With r2SCAN+U, we obtain for MoWGaO6 (#7) a rms displacement at 298 K (Ga, a) of 0.065 Å, a rms displacement at 298 K (Ga, b) of 0.065 Å, a rms displacement at 298 K (Ga, c) of 0.060 Å, a rms displacement at 298 K (W, a) of 0.054 Å, a rms displacement at 298 K (W, b) of 0.054 Å and a rms displacement at 298 K (W, c) of 0.052 Å.